Compound, Space group, System, Functional, Remark, Result, measured
Rb2CdSiS4, Fddd, -, r²SCAN+rVV10, -, energy above hull 81 meV/atom; cohesive energy 3.62 eV/atom; density 3.12 g/cm³, -
KNpS2, "R-3m, No. 166", -, r²SCAN+rVV10, -, magnetisation 0.43 T, -
PtInGa, "P-62m, No. 189", -, r²SCAN, -, quadrupole coupling size (Ga) 10.9 MHz; highest NQR line (Ga) 6.01 MHz, -
wurtzite BeTe, P63mc, -0.75% biaxial strain in the (11-20) plane, DD-RSH-CAM, -, calculated band gap 2.94 eV, unstrained BeTe (F-43m): band gap 2.8 eV (indirect)
In3GaO6, "R-3, No. 148", "O-site N, site 18f at 0.02 0.2 0.4", HSE06, further charges may be stable, transition level above valence band (+3/0) 1.36 eV; transition level below conduction band (+3/0) 1.63 eV; transition level above valence band (0/-1) 1.93 eV; transition level below conduction band (0/-1) 1.06 eV, -
Hf2PtSe3STe2, "Cm, No. 8", -, r²SCAN+D3(BJ), -, calculated band gap 0.30 eV, -
Zn2(BO3)Br, "R-3c, No. 167", -, r²SCAN shifted to the HSE06 gap, -, refractive index at 589 nm (across c) 1.61; refractive index at 589 nm (along c) 1.72, -
La3MgN, Pmmm, -, r²SCAN+rVV10, -, nearest neighbours (La–N) 2.55 Å; nearest neighbours (La–Mg) 3.66 Å, -
Sc2PdGe, "Fm-3m, No. 225", -, r²SCAN, -, reflectance (450 nm) 35 %; reflectance (550 nm) 38 %; reflectance (633 nm) 38 %; reflectance (650 nm) 40 %, -
YCuGa3, "I4mm, No. 107", -, r²SCAN, -, reflectance (450 nm) 56 %; reflectance (550 nm) 62 %; reflectance (633 nm) 60 %; reflectance (650 nm) 58 %, -
CoPd9Tl2As2, Cmm2, -, r²SCAN, -, density 11.46 g/cm³; energy above competing phases 64 meV/atom; cohesive energy 3.96 eV/atom; states at Fermi level 0.18 per eV per atom, -
Ca2FeN2, "C2/m, No. 12", -, r²SCAN, -, electron density of states mass 2.7 m_e; effective density of conduction states at 300 K 1.1e+20 per cm³; distance to the next conduction band of its spin 0.00 eV; hole mass 2.3 m_e; hole density of states mass 3.1 m_e; effective density of valence states at 300 K 1.3e+20 per cm³, -
ScPdCuGe2, "I-4m2, No. 119", -1.2% biaxial strain in the (001) plane, SevenNet-l3i5 (machine-learned potential), -, "energy relative to the unstrained cell 1.770 meV/atom; mean in-plane stress, positive in tension -1.452 GPa", -
InTaF6, "P1, No. 1", -, r²SCAN, -, field gradient Vzz (In) 2.27 ×10²¹ V/m²; field gradient's asymmetry (In) 0.20; quadrupole coupling size (In) 42.3 MHz; highest NQR line (In) 7.02 MHz; field gradient Vzz (Ta) -4.46 ×10²¹ V/m²; field gradient's asymmetry (Ta) 0.16, -
MoZnAl2, "I4/mmm, No. 139", -, r²SCAN, -, density 6.11 g/cm³; energy above competing phases -20 meV/atom; cohesive energy 3.87 eV/atom; states at Fermi level 0.07 per eV per atom, -
La3Si2O8Cl, "C2/c, No. 15", holes in the valence band, r²SCAN + spin-orbit coupling, -, Seebeck coefficient at 900 K (doping 1e+18 per cm³) 826 μV/K; Seebeck coefficient at 900 K (doping 1e+19 per cm³) 627 μV/K; Seebeck coefficient at 900 K (doping 1e+20 per cm³) 429 μV/K; Seebeck coefficient at 900 K (doping 1e+21 per cm³) 231 μV/K, -